Within MACE-MPA-0 (machine-learned potential), TiVNi2Si4 (P4/mmm) (P4/mmm order with 67% unlike pairs) is found to have a V/N of 12.1 Å3/atom.
Within DFT (PBEsol), CsAlSeS (Ama2) (+1% [001] uniaxial strain) is found to have a V/N of 35.2 Å3/atom.
YVNi4 (F-43m) was studied in DFT (PBEsol) (remark: not the ground state), where its total magnetic moment per atom equals 0.39 μB per atom.
melt-quenched amorphous indium tin tungsten oxide (In0.62Sn0.24W0.14O1.83) was studied in r²SCAN+rVV10 (remark: a learned potential made the glass), where its dens. equals 6.918 g cm⁻³, its Young's modulus (Y) equals 103.382 GPa, its average number of nearest neighbors per cation equals 5.751, its mean bond length equals 2.102 Å and its ΔE_form equals -1.870 eV per atom.
SrCu4Ga2 (I4/mcm) was studied in r2SCAN meta-GGA, where its plasma energy ħω_p equals 4.92 eV, its RMS Fermi velocity equals 6.14 ×10⁵ m/s, its ρ0λ product equals 13.2 ×10⁻¹⁶ Ω m², its smallest principal plasma frequency equals 4.39 eV, its max. plasma freq. equals 5.85 eV and its electrical resistivity times electron mean free path (ρ·λ) for transport along the best axis equals 9.14 ×10⁻¹⁶ Ω m².
A Ge-for-P substitution (Ge_P) in zinc-blende BP (F-43m) was studied in the study of a defect (r²SCAN, against HSE06's band edges), where its defect formation energy for a midgap Fermi level, minimized over the allowed atomic chemical potentials equals 1.32 eV.
A Tm-for-Mg substitution (Tm_Mg) in MgAl2O4 (Cmcm) (under the most favorable growth conditions for the defect) was studied in r²SCAN with HSE06 band edges (remark: further charges may be stable), where its energy of formation for net charge +1 with the electron chemical potential at the VBM equals -3.55 eV and its energy of formation for net charge 0 with the electron chemical potential at the VBM equals 3.21 eV.
Ti4NbCo3 (Pmmm) was studied in r2SCAN meta-GGA (remark: metallic, and in good metals electrons carry most of the heat), where its K/μ equals 2.09, its speed of longitudinal sound waves equals 5.88 km s⁻¹, its vt equals 3.18 km s⁻¹, its mean sound velocity vm equals 3.55 km s⁻¹, its Debye temperature equals 435 K and its κL,min equals 1.2 W m⁻¹ K⁻¹.